First-principles data

r²SCAN run on Co2 Fe1 N1 Sn1 in P4/mmm finished: logarithmic volume derivative of the magnetic moment = 1.80, inverse volume compressibility = 184 GPa
HSE06+D3 run on N2O in Pnma, at 1 GPa finished: min. optical phonon freq. at Γ (imag. as negative) = 14.93 cm⁻¹
r²SCAN run on Mg1 Nb4 S8 in P63/mmc finished: Drude plasma energy ħΩ_p = 1.73 eV, Fermi-surface rms average of v_F = 2.56 ×10⁵ m/s, λ × ρ_0 = 45.6 ×10⁻¹⁶ Ω m², lowest free-carrier plasma energy = 0.65 eV, ħω_p (max) = 2.07 eV, resistivity × MFP along the best axis = 32.2 ×10⁻¹⁶ Ω m²
r²SCAN run on Rh1 Si1 in P21/c finished: √⟨u²⟩ per Cartesian component for Rh at 298 K = 0.060 Å, √⟨u²⟩ per Cartesian component for Si at 298 K = 0.069 Å
r²SCAN shifted to the HSE06 gap run on F6 Ho1 K1 Rb2 in P21/c (remark: 4f levels left out) finished: direct optical absorption onset E_onset at 1 μm⁻¹ = 8.74 eV, calculated offset of the absorption onset above the band gap = 0.11 eV, direct optical absorption onset E_onset at 10 μm⁻¹ = 9.55 eV, direct-transition absorption coefficient α(589 nm) = 0.00 per μm, limiting efficiency of a 0.5-micrometre-thick solar cell based on the direct absorption spectrum = 0.0 %
r²SCAN run on La1 Rh1 Si1 in P213 finished: G-modulus = 19.2 GPa, elastic modulus (E) = 54.3 GPa, Poisson coefficient = 0.41, crystallographic density D_x = 6.86 g/cm3, inverse volume compressibility = 106 GPa, universal anisotropy index A^U = 0.84
r²SCAN run on Co2 Ni4 Sc1 in I4/mmm finished: reflectivity (450 nm) = 62 %, reflectivity (550 nm) = 60 %, reflectivity (633 nm) = 61 %, reflectivity (650 nm) = 62 %
r²SCAN run on Al1 O3 Si1 in P-31m finished: Fröhlich electron-phonon coupling parameter for holes = 2.38, hole-polaron binding energy E_b = 252 meV, polaron-renormalized hole effective mass = 1.8 m0, mean polar LO phonon energy = 102 meV
rVV10 run on P2 S1 Se2 in C2/m (remark: doubtful: the gap is so narrow that the bands may be inverted) finished: conduction-band effective mass = 0.17 m0
r²SCAN+SOC run on Cr1 N1 in P63/mmc finished: Cr orbital magnetic moment (spin quantization axis along [120]) = -0.017 μ_B
r²SCAN run on Ba2Pt5Ga4 in Fmmm finished: abs. cross section per particle volume (small sphere in water, 400–700 nm) = 26 μm²/μm³, abs. cross section per particle volume (small sphere in water, 700–1350 nm) = 4.8 μm²/μm³
r²SCAN run on Sr5Zn4 in C2/m finished: C44 = 14.2 GPa, C55 = 12.7 GPa, C66 = 14.5 GPa, C15 = -0.8 GPa, C25 = 0.7 GPa, C35 = -4.4 GPa
HSE06 run on Cd1 Pa1 Rb2 Se4 in P2/m finished: calculated bandgap = 2.1 eV
r²SCAN run on Fe1 La2 N3 in Immm finished: formation energy relative to the convex hull = 0.0 meV atom⁻¹, E_coh = 5.68 eV/atom, crystallographic density D_x = 6.96 g/cm3
HSE06+BSE run on Na2SnO3 in C2/c finished: E_b (lowest direct exciton) = 0.870 eV, energy of the first bright exciton = 2.809 eV, n(589 nm) with excitonic effects = 1.895
r²SCAN+rVV10 with HSE06 band edges run on chalcopyrite CuInTe2, Cu_In (remark: further charges may be stable) finished: unpaired electron count at charge -1 = 1, unpaired electron count at charge -2 = 0.00
r²SCAN run on Al3 Mo2 in I4/mmm finished: mean atomic volume = 15 Å^3/atom
r²SCAN+U+rVV10 run on Cl6 Sn1 V2 in C2/m finished: conduction-band effective mass along b = 0.98 m0, m_e*[100] = 3.9 m0
r²SCAN run on Cd1 Na2 O4 Ti1 in I-4 finished: mean atomic volume = 15 Å^3/atom
r²SCAN run on Ba2 Ge1 Sn1 in Amm2 finished: mean imaginary dielectric constant ε₂ due to interband transitions at wavelengths of 800 to 2500 nm = 9.6
r²SCAN run on La1 Nb1 O6 Ti1 in P-31c finished: average partial charge on lanthanum by Bader partitioning = 2.31 e, average partial charge on titanium by Bader partitioning = 2.34 e, average partial charge on niobium by Bader partitioning = 2.87 e, average partial charge on oxygen by Bader partitioning = -1.25 e
vdW-DF2 run on Ga1 Ir3 V2 in P4/mmm finished: min. optical phonon freq. at Γ (imag. as negative) = 45.28 cm⁻¹
r²SCAN run on rock salt MgO in Fm-3m, interstitial Ge (Ge_i) diffusion, +2 charge state finished: energy barrier for three-dimensional migration = 1.75 eV
r²SCAN with HSE06 band edges run on B1 Cu1 Se2 in Pna21, Cr_Cu (remark: further charges may be stable) finished: zero-phonon transition energy for electron capture by the q = +1 defect = 1.93 eV, Franck–Condon relaxation energy on electron trapping by the +1 charge state = 0.12 eV, mean phonon energy of the q → q − 1 electron-capture transition with q = +1 = 34 meV, lower-bound estimate of the Huang–Rhys parameter S for electron trapping in charge state +1 = 3.6, classical CC-diagram barrier to nonradiative electron trapping by a defect of charge +1 = 6.72 eV, luminescence peak if a centre of charge +1 captures an electron radiatively = 1.81 eV
r²SCAN+rVV10 run on Bi1 Ca3 P1 in Pm-3m finished: shortest Ca–P bond length = 2.69 Å, shortest Ca–Bi bond length = 3.81 Å
r²SCAN+U run on ganomalite (Ca5Pb9MnSi9O33) finished: absolute value of the spin moment μ_S at the Mn site (SOC included) = 4.32 μ_B, total m_s (with SOC) = 5.00 μB per formula unit
r²SCAN run on Au3 Hf3 Ir2 in P-62m finished: average partial charge on hafnium by Bader partitioning = 1.84 e, average partial charge on iridium by Bader partitioning = -1.60 e, average partial charge on gold by Bader partitioning = -0.78 e
r²SCAN+rVV10 run on Ag2 Hg1 Se1 Si1 Te3 in Cm finished: first moment of the normalized silver partial phonon density of states = 77 cm⁻¹, first moment of the normalized mercury partial phonon density of states = 55 cm⁻¹, first moment of the normalized silicon partial phonon density of states = 320 cm⁻¹, first moment of the normalized tellurium partial phonon density of states = 110 cm⁻¹, first moment of the normalized selenium partial phonon density of states = 141 cm⁻¹
r²SCAN run on Ir1 La2 Y1 in Pnma, 193Ir Mössbauer parameters finished: Ir Mössbauer isomer shift with respect to iridium metal = 2.83 mm/s
HSE06 run on thortveitite-type Mg2As2O7 in C2/m, (010) surface, ending in Mg over 2 O, from the bulk band edges finished: valence band maximum below the vacuum level = 8.5 eV
r²SCAN+D3(BJ) run on half-Heusler LiCaP in F-43m finished: E_form = -1.1 eV/atom
r²SCAN with HSE06 band edges run on delta′-SrSiO3 in P21/c, Al on Si's site, site 4e at 0.16 0.09 0.41 finished: zero-phonon transition energy for electron capture by the q = 0 defect = 5.25 eV, Franck–Condon relaxation energy on electron trapping by the 0 charge state = 1.05 eV, mean phonon energy of the q → q − 1 electron-capture transition with q = 0 = 57 meV, lower-bound estimate of the Huang–Rhys parameter S for electron trapping in charge state 0 = 18.4, classical CC-diagram barrier to nonradiative electron trapping by a defect of charge 0 = 4.19 eV, luminescence peak if a centre of charge 0 captures an electron radiatively = 4.20 eV